Calculated properties

BaTeS3 (Pnma) by r2SCAN+rVV10 -> atomic volume 28.2 Å3/atom
cubic Ti₂WZn (Fm3̄m, no. 225) by DFT-r2SCAN -> ε′(633 nm) -4.4, imaginary relative permittivity (2nk) at 633 nm 26
La2Te4O11 (C2/c) by DFT-r2SCAN -> tellurium 5p occupation number per atom 1.9, Te 5p-band center vs. VBM (occupied states) -4.06 eV, oxygen 2p occupation number per atom 4.9, O 2p-band center vs. VBM (occupied states) -2.36 eV
C22H10Cl4N2 (P-1), at 6 GPa by HSE06+D3 -> computed band gap Eg 1.95 eV
tetragonal Ti₃Nb₂Rh₂ (I4/mmm, no. 139) by DFT-r2SCAN (remark: metallic, and in good metals electrons carry most of the heat) -> B/G 3.16, longitudinal sound velocity vL 5.64 km/s, transverse wave speed cT 2.66 km/s, mean acoustic wave velocity 3.00 km/s, Debye temperature (ΘD) 355 K, minimum lattice contribution to the thermal conductivity 0.97 W/mK
Cu4Au5Ge (P4/mmm) by DFT-r2SCAN -> N(EF) including spin-orbit coupling 0.31 per eV per atom
hexagonal Pd₃Zn₃Al₂ (P6̄2m, no. 189) by DFT-r2SCAN -> density of states at the Fermi level 0.24 per eV per atom
Zr3Ta3N (Fd-3m) by DFT-r2SCAN -> magnitude of CQ(N) 0.309 MHz, highest pure quadrupole resonance frequency of nitrogen 0.232 MHz
hcp Zn (P63/mmc) by DFT-r2SCAN -> root-mean-square displacement of Zn along one axis at 298 K 0.116 Å
triclinic Y₆MnBr₁₀ (P1̄, no. 2) by r2SCAN+rVV10 -> electron effective mass m* 10.00 m_e
orthorhombic MgCd₂Te₃ (Imm2, no. 44), temperature: 300 by Boltzmann equation in r2SCAN -> Tr(κL)/3 (r2SCAN, T = 300 K) 5 W/mK, κ_lat along the lowest-conductivity axis (T = 300 K, BTE, r²SCAN) 4.79 W/mK, lattice thermal conductivity anisotropy ratio κ_max/κ_min at 300 K (BTE, r2SCAN) 1.08, r2SCAN BTE mode-averaged phonon linewidth normalized by frequency at 300 K 1.57 %, proportion of κL due to wave-like phonon tunnelling at 300 K (Boltzmann equation, r2SCAN) 1.57 %
tetragonal KO₃ (I4/mcm, no. 140) by DFT-r2SCAN -> highest lattice vibrational frequency 1084 cm⁻¹, average phonon wavenumber 312 cm⁻¹, Debye temperature from the first moment of the phonon density of states 599 K, largest gap in the vibrational density of states (VDOS) 404 cm⁻¹, zero-point vibrational energy 58.1 meV/atom, mass-specific isochoric heat capacity at 298 K 0.914 kJ/(kg K)
hexagonal Zr₃ZnC₂ (P6₃/mmc, no. 194) by DFT-r2SCAN -> elastic stiffness C11 300 GPa, elastic stiffness C12 99.0 GPa, elastic stiffness C13 68.2 GPa, elastic stiffness C33 197 GPa, elastic stiffness C44 42.9 GPa
hexagonal BaAg₃Ga₂ (P6/mmm, no. 191) by DFT-r2SCAN -> interband imaginary permittivity ε″ at 3 eV 5.0, interband imaginary permittivity ε″ at 5 eV 4.6
orthorhombic CuThZrN₃ (Pnma, no. 62), NSP calculation by DFT-r2SCAN -> computed direct band gap 0.89 eV
rhombohedral Sc₄IrAu₂ (R3̄m, no. 166) by DFT-r2SCAN -> wavelength at the reflectance minimum 440 nm, R at the reflectance dip 33 %
orthorhombic Ta₄Mn₃Ru (Pmmm, no. 47) by DFT-r2SCAN -> Vzz at the Ru nucleus 3.32 ×10²¹ V/m², EFG asymmetry parameter η at the Ru site 0.34, magnitude of CQ(Ru) 36.9 MHz, highest pure quadrupole resonance frequency of ruthenium 10.8 MHz
orthorhombic Hg₂Se (201) (Cmcm, no. 63) by r2SCAN+D4 (remark: perhaps lowered by a distortion) -> surface energy σ 0.30 J m-2
orthorhombic RbK₂InAs₂ (Pbcm, no. 57) by r2SCAN+rVV10 -> enthalpy of formation -0.61 eV atom⁻¹
HCl phase III by DFT-HSE06 -> computed direct band gap 7.27 eV
tetragonal Sc₃CoIn₂ (P4/mmm, no. 123) by DFT-r2SCAN -> shear modulus 45.3 GPa, Young's modulus 115 GPa, Poisson's ratio 0.26, density 5.81 g/cm³, inverse volume compressibility 80.5 GPa, Ranganathan–Ostoja-Starzewski anisotropy index 1.3
tetragonal Ba₂In₇Si (P4̄m2, no. 115) by DFT-r2SCAN -> shortest In–In distance 2.84 Å, In–Si nearest-neighbor distance 2.87 Å, Ba–In nearest-neighbor distance 3.75 Å
orthorhombic Rb₂Cu(CO₃)₂ (Fdd2, no. 43) by r2SCAN+U -> computed direct band gap 2.10 eV
orthorhombic SrSnSeS (Pmm2, no. 25), conduction electrons by HSE06 with spin–orbit coupling -> max. power factor/τ (T = 300 K) 2.3 ×10¹⁰ W/(m K² s), max. power factor/τ (T = 600 K) 9.7 ×10¹⁰ W/(m K² s), max. power factor/τ (T = 900 K) 25 ×10¹⁰ W/(m K² s)
orthorhombic Sc₂AlSi (Amm2, no. 38) by DFT-r2SCAN -> worst-axis resistivity scaling figure of merit ρ0 × λ 49.3 ×10⁻¹⁶ Ω m²
tetragonal CaZn₄ (I4/mmm, no. 139) by DFT-r2SCAN -> average Ca Bader charge 1.32 e, average Zn Bader charge -0.33 e
tetragonal NaCu₂AmF₈ (I422, no. 97) by DFT-r2SCAN -> conduction-band effective mass parallel to the ab plane 5.2 m_e, electron effective mass along the c axis 3.7 m_e
rhombohedral Zr₅C (R3̄m, no. 166) by DFT-PBEsol -> density 6.586 g/cm³, avg. NN distance rNN 2.692 Å, lattice constant a 3.237 Å, lattice constant c 39.02 Å, first-shell ⟨d⟩ at the Zr site 3.074 Å
YScTi (I4mm), on the lattice of YScZr by PBEsol+DMFT -> maximum PM-phase persistent d-shell moment 0.388 μB, largest instantaneous d-shell magnetic moment 1.732 μB, mass enhancement m*/m 1.142
triclinic AsP₂O₇ (P1, no. 1) by DFT-r2SCAN -> elastic stiffness C44 45.0 GPa, elastic stiffness C55 57.6 GPa, elastic stiffness C66 30.7 GPa, elastic stiffness C14 -0.1 GPa, elastic stiffness C15 -1.8 GPa, elastic stiffness C16 18.0 GPa
Sr4Se3S (P4/mmm), Cr on Sr's site, site 2h at 0.5 0.5 0.25 by r2SCAN+rVV10 with HSE06 band edges -> emission bandwidth at 300 K for electron capture by a center of charge +1 0.47 eV
monoclinic BiMnSe₃ (P2₁/m, no. 11) by r2SCAN+rVV10 -> Se 4p-band center vs. EF (occupied states) -2.98 eV